At the OFR2 level, orthorhombic Ni$_{5}$Nb in No. 65 (remark: doubtful: it includes the strain energy of another functional's geometry) shows a formation energy per atom of -0.19 eV per atom. At the r2SCAN meta-GGA level, orthorhombic Pt$_{2}$CrV in No. 65 shows a formation energy per atom of -0.53 eV per atom. According to RPBE, orthorhombic ZnEr$_{2}$BaO$_{5}$ in No. 62 has a formation energy per atom of -2.71 eV per atom. According to r²SCAN+U, Co8(AsPO7)(P2O7)3 in P1 has a formation energy per atom of -2.04 eV per atom. At the r2SCAN meta-GGA level, monoclinic Ga$_{2}$Ca$_{2}$GeO$_{7}$ in No. 4 shows a formation energy per atom of -2.49 eV per atom. At the r²SCAN+U level, monoclinic NpTl$_{3}$Br$_{6}$ in No. 14 shows a formation energy per atom of -1.38 eV per atom. At the r²SCAN+rVV10 level, tetragonal Y$_{3}$SrTe$_{4}$ in No. 139 shows a formation energy per atom of -1.62 eV per atom. According to r2SCAN meta-GGA, cadmium thiogallate (Ga$_{2}$CdS$_{4}$) has a formation energy per atom of -0.84 eV per atom. According to r²SCAN+rVV10, triclinic MgRb$_{4}$O$_{3}$ in No. 2 has a formation energy per atom of -1.58 eV per atom. According to DFT-LDA, tetragonal HgCs$_{2}$GeSe$_{4}$ in No. 82 has a formation energy per atom of -0.72 eV per atom. According to SevenNet-0 (machine-learned potential), hexagonal MgLu$_{2}$ in No. 194 has a formation energy per atom of 0.02 eV per atom. At the r2SCAN meta-GGA level, monoclinic SrAs$_{3}$ in No. 12 shows a formation energy per atom of -0.71 eV per atom. According to r2SCAN meta-GGA, trigonal InMn$_{8}$Hf$_{3}$ in No. 156 has a formation energy per atom of -0.14 eV per atom. At the r2SCAN meta-GGA level, cubic PbF$_{2}$ in No. 225 shows a formation energy per atom of -2.56 eV per atom. In the lab, it shows a formation enthalpy of -675.99 kJ/mol (β, 298.15 K). At the r2SCAN meta-GGA level, orthorhombic Sn$_{4}$Zn$_{4}$Ca$_{3}$ in No. 71 shows a formation energy per atom of -0.46 eV per atom. At the r2SCAN meta-GGA level, monoclinic Cu$_{2}$Sr$_{2}$Si in No. 15 shows a formation energy per atom of -0.22 eV per atom. At the SOGGA level, tetragonal GaInZnS$_{4}$ in No. 82 shows a formation energy per atom of -0.67 eV per atom. According to r2SCAN meta-GGA, trigonal In$_{4}$Pd$_{6}$AgAu in No. 156 has a formation energy per atom of -0.43 eV per atom. According to SevenNet-0 (machine-learned potential), tetragonal SbNbO$_{4}$ in No. 88 has a formation energy per atom of -1.98 eV per atom. According to r2SCAN meta-GGA, orthorhombic NiTh$_{2}$B$_{10}$ in No. 55 has a formation energy per atom of -0.64 eV per atom. At the r²SCAN+U level, NaFeF3 in Pnma shows a formation energy per atom of -2.72 eV per atom. According to PET-OMAD-S+D3(BJ) (machine-learned potential), rhombohedral Al$_{3}$GaIn$_{3}$N$_{7}$ in No. 160 has a formation energy per atom of -0.68 eV per atom. At the r²SCAN+rVV10 level, orthorhombic La$_{4}$P$_{3}$S in No. 65 shows a formation energy per atom of -2.03 eV per atom. According to r²SCAN+rVV10, BaIn2Ge2As2 in R3m has a formation energy per atom of -0.48 eV per atom. According to HSE06 hybrid DFT, rhombohedral Mg$_{5}$S$_{6}$ in No. 166 has a formation energy per atom of -1.40 eV per atom. At the PBE0 level, Gd4GaSbS9 in Aea2 shows a formation energy per atom of -1.73 eV per atom. According to r2SCAN meta-GGA, tetragonal AlPd$_{14}$Si in No. 123 has a formation energy per atom of -0.27 eV per atom. At the HSE06 hybrid DFT level, orthorhombic InCuSeS in No. 24 shows a formation energy per atom of -0.61 eV per atom. According to r²SCAN+rVV10, orthorhombic TlMgLiO$_{3}$ in No. 44 (remark: doubtful: it includes the strain energy of another functional's geometry) has a formation energy per atom of -1.88 eV per atom. According to r2SCAN meta-GGA, YCuSi in P-6m2 has a formation energy per atom of -0.71 eV per atom. According to r2SCAN meta-GGA, tetragonal PdRh$_{2}$Cr in No. 123 has a formation energy per atom of -0.09 eV per atom. According to r²SCAN+U, trigonal Cr$_{16}$O$_{25}$ in No. 147 has a formation energy per atom of -2.29 eV per atom.